DFT results

Q: What does r²SCAN+rVV10 give for C<sub>5</sub>H<sub>9</sub>N<sub>2</sub>NaO<sub>6</sub> (space group P-1)?
A: The vibrational entropy S<sub>vib</sub> at T = 50 K is 34 J/(mol K), the vibrational entropy S<sub>vib</sub> at T = 100 K is 97 J/(mol K), the vibrational entropy S<sub>vib</sub> at T = 200 K is 209 J/(mol K), the vibrational entropy S<sub>vib</sub> at T = 298 K is 301 J/(mol K), the vibrational entropy S<sub>vib</sub> at T = 600 K is 529 J/(mol K) and the vibrational entropy S<sub>vib</sub> at T = 1000 K is 748 J/(mol K).

Task: estimate the r2SCAN result for CuHPO<sub>4</sub> (copper(II) hydrogen phosphate) (space group R-3).
Answer: vibrational entropy S<sub>vib</sub> at T = 50 K 7.0 J/(mol K), vibrational entropy S<sub>vib</sub> at T = 100 K 26.6 J/(mol K), vibrational entropy S<sub>vib</sub> at T = 200 K 68.6 J/(mol K), vibrational entropy S<sub>vib</sub> at T = 298 K 105.7 J/(mol K), vibrational entropy S<sub>vib</sub> at T = 600 K 192.5 J/(mol K) and vibrational entropy S<sub>vib</sub> at T = 1000 K 269.5 J/(mol K)

Task: estimate the r²SCAN+rVV10 result for FeMo2O8(O2) (space group P-1).
Answer: vibrational entropy S<sub>vib</sub> at T = 50 K 30 J/(mol K), vibrational entropy S<sub>vib</sub> at T = 100 K 84 J/(mol K), vibrational entropy S<sub>vib</sub> at T = 200 K 192 J/(mol K), vibrational entropy S<sub>vib</sub> at T = 298 K 281 J/(mol K), vibrational entropy S<sub>vib</sub> at T = 600 K 471 J/(mol K) and vibrational entropy S<sub>vib</sub> at T = 1000 K 625 J/(mol K)

Task: estimate the r2SCAN result for CsTe<sub>2</sub>O<sub>6</sub> (space group R-3m).
Answer: vibrational entropy S<sub>vib</sub> at T = 50 K 26.1 J/(mol K), vibrational entropy S<sub>vib</sub> at T = 100 K 68.4 J/(mol K), vibrational entropy S<sub>vib</sub> at T = 200 K 147.6 J/(mol K), vibrational entropy S<sub>vib</sub> at T = 298 K 212.4 J/(mol K), vibrational entropy S<sub>vib</sub> at T = 600 K 349.2 J/(mol K) and vibrational entropy S<sub>vib</sub> at T = 1000 K 459.9 J/(mol K)

Task: estimate the r²SCAN+rVV10 result for LaYTe<sub>3</sub> (space group Cmcm).
Answer: vibrational entropy S<sub>vib</sub> at T = 50 K 40.5 J/(mol K), vibrational entropy S<sub>vib</sub> at T = 100 K 100.0 J/(mol K), vibrational entropy S<sub>vib</sub> at T = 200 K 177.5 J/(mol K), vibrational entropy S<sub>vib</sub> at T = 298 K 225.5 J/(mol K), vibrational entropy S<sub>vib</sub> at T = 600 K 311.5 J/(mol K) and vibrational entropy S<sub>vib</sub> at T = 1000 K 375.0 J/(mol K)

Task: estimate the r2SCAN result for CaLa<sub>2</sub>TiO<sub>6</sub> (space group P2<sub>1</sub>/c).
Answer: vibrational entropy S<sub>vib</sub> at T = 50 K 17 J/(mol K), vibrational entropy S<sub>vib</sub> at T = 100 K 59 J/(mol K), vibrational entropy S<sub>vib</sub> at T = 200 K 148 J/(mol K), vibrational entropy S<sub>vib</sub> at T = 298 K 222 J/(mol K), vibrational entropy S<sub>vib</sub> at T = 600 K 378 J/(mol K) and vibrational entropy S<sub>vib</sub> at T = 1000 K 501 J/(mol K)

Task: estimate the r2SCAN result for Sr<sub>3</sub>Rh<sub>2</sub>O<sub>6</sub> (space group R-3c).
Answer: vibrational entropy S<sub>vib</sub> at T = 50 K 15 J/(mol K), vibrational entropy S<sub>vib</sub> at T = 100 K 65 J/(mol K), vibrational entropy S<sub>vib</sub> at T = 200 K 166 J/(mol K), vibrational entropy S<sub>vib</sub> at T = 298 K 250 J/(mol K), vibrational entropy S<sub>vib</sub> at T = 600 K 422 J/(mol K) and vibrational entropy S<sub>vib</sub> at T = 1000 K 558 J/(mol K)

Task: estimate the r2SCAN result for CdZnO2 (space group P-4m2).
Answer: vibrational entropy S<sub>vib</sub> at T = 50 K 12.8 J/(mol K), vibrational entropy S<sub>vib</sub> at T = 100 K 34.8 J/(mol K), vibrational entropy S<sub>vib</sub> at T = 200 K 72.8 J/(mol K), vibrational entropy S<sub>vib</sub> at T = 298 K 103.2 J/(mol K), vibrational entropy S<sub>vib</sub> at T = 600 K 166.0 J/(mol K) and vibrational entropy S<sub>vib</sub> at T = 1000 K 215.2 J/(mol K)